Computed values

At the hybrid DFT (HSE06) level, a vacant tellurium site in indium monotelluride in R-3m shows a transition level above valence band (0/-1) of 0.63 eV, a transition level below conduction band (0/-1) of 0.33 eV, a transition level above valence band (-1/-2) of 0.70 eV and a transition level below conduction band (-1/-2) of 0.26 eV.

According to hybrid DFT (HSE06), substitutional tellurium on the bismuth site in cubic antiperovskite Sr3BiN has a transition level above valence band (+1/0) of 0.92 eV and a transition level below conduction band (+1/0) of 0.00 eV.

According to DFT (r2SCAN), Ag3AsSe3 in C2/c has an energy above hull of 6 meV/atom, a cohesive energy of 2.87 eV/atom and a density of 6.24 g/cm³.

According to PET-OMAD-S (machine-learned potential), LaCuPb in P6_3mc has a lowest optical phonon at the zone centre (negative if imaginary) of 75.97 cm⁻¹.

According to vdW-DF-C09, NaCuMnTeSe in P3m1 (superlattice, 3/3 stacking) has a net moment of 1.00 μB per atom.

According to HSE06+SOC, holes in Cu2CdSnTe3Se in Cm has a Seebeck coefficient at 900 K (doping 1e+18 per cm³) of -16 μV/K, a Seebeck coefficient at 900 K (doping 1e+19 per cm³) of 360 μV/K, a Seebeck coefficient at 900 K (doping 1e+20 per cm³) of 227 μV/K and a Seebeck coefficient at 900 K (doping 1e+21 per cm³) of 96 μV/K.

At the r2SCAN+rVV10 and r2SCAN level, SrTeSe2 in Pmn21 shows an electron Frohlich coupling of 1.03, an electron polaron binding of 19 meV, an electron polaron mass of 0.70 m_e, a hole Frohlich coupling of 1.10, a hole polaron binding of 19 meV and a hole polaron mass of 0.66 m_e.

According to hybrid DFT (HSE06), a vacant zirconium site in Ba2ZrS4 in I4/mmm (remark: The perfect crystal gains by a distortion that a defect or a carrier set off in another calculation, so it is probably unstable at 0 K, and these numbers are for the undistorted form) has a transition level above valence band (+2/0) of 1.15 eV and a transition level below conduction band (+2/0) of 0.20 eV.